Mo2ReS4Se2 (Cm) by rev-vdW-DF2 -> cell volume V (Z = 2) 334.4 Å³, volume per atom 18.58 Å³
hexagonal C₂NbTa (P-6) by PET-OMAD-S (machine-learned potential) -> cell volume V (12 atoms) 143.8 Å³
tetragonal BaSbSr (P4/nmm) by WC -> cell volume V (6 atoms) 231.3 Å³
monoclinic GeMg₄N₈SiTi₂ (Pm) by HSE -> cell volume V 187.1 Å³, number of atoms in the cell 16